First-principles data

Compound	Space group	Method	Energy spacing of the two uppermost valence bands [eV]
Rb2Pt(SeO3)2	C2/m	r²SCAN+rVV10	0.34